ZrCu2Ga in Fm-3m
functional: hybrid DFT (HSE06)
unit cell volume: 239.2 Å³
number of formula units Z: 4
volume per atom: 14.95 Å³

Zr4PbC3 in R-3m
functional: DFT (r2SCAN)
volume of the unit cell (hexagonal axes, 24 atoms): 381.4 Å³
volume per atom: 15.89 Å³

CdBe2S2Se in R3m
functional: DFT (r2SCAN)
conventional cell volume (hexagonal axes, 18 atoms): 335.2 Å³

Mo2O2(PO4)(P2O7) in P-1
functional: r2SCAN+U
volume of the unit cell: 517.7 Å³
number of atoms in the cell: 36

Y4Co2Sn5 in C2/m
functional: SevenNet-0 (machine-learned potential)
cell volume (22 atoms): 521.4 Å³

C2A (Ca2Al2O5) in P-3m1
functional: DFT (r2SCAN)
cell volume (9 atoms): 106.2 Å³

Ti2RhPtGa2 in P-6m2
functional: DFT (r2SCAN)
unit cell volume (Z = 1): 89.76 Å³

GeTeI in P-1
functional: r2SCAN+D3(BJ)
unit-cell volume (6 atoms): 220.7 Å³

NiCuGa in Amm2
functional: HSE12s
cell volume: 171.4 Å³
number of atoms in the cell: 12
volume per atom: 14.28 Å³

KNbS3 in Amm2
functional: DFT (PBEsol)
volume of the conventional unit cell: 229.2 Å³
number of atoms in the cell: 10
volume per atom: 22.92 Å³

TaTiRh2 in P4/mmm
functional: DFT (PBEsol)
volume of the conventional unit cell (Z = 1): 60.58 Å³

GeSiO4 in I-4
functional: hybrid DFT (HSE06)
volume of the unit cell: 189.0 Å³
number of formula units Z: 2

BaLa2HfO6 in P2_1/c
functional: DFT (PBEsol)
unit cell volume (20 atoms): 323.5 Å³
volume per atom: 16.18 Å³

skutterudite cobalt triarsenide
functional: DFT (r2SCAN)
volume of the unit cell (32 atoms): 551.4 Å³

InMnAu2 in Fm-3m
functional: TM
cell volume V: 278.3 Å³
number of formula units Z: 4

wurtz-stannite Cu2CdSiS4
functional: r2SCAN+D3
conventional cell volume: 300.6 Å³
number of formula units Z: 2
volume per atom: 18.79 Å³